We ran DFT (r2SCAN) on Sr2C3ON4(CO3) (P1, no. 1) and found that its cell volume (14 atoms) is 173.3 Å³ and its volume per atom is 12.38 Å³.
When W3O8 (P2/c, no. 13) is calculated with r2SCAN+U, the cell volume V (Z = 2) is 268.4 Å³.
When LiMgNiSb (F-43m) is calculated with hybrid DFT (HSE06), the unit-cell volume is 245.3 Å³ and the number of atoms in the cell is 16.
When AgSbS2 (Pnma, no. 62) is calculated with SevenNet-0+D3(BJ) (machine-learned potential), the unit cell volume is 360.7 Å³ and the number of formula units Z is 4.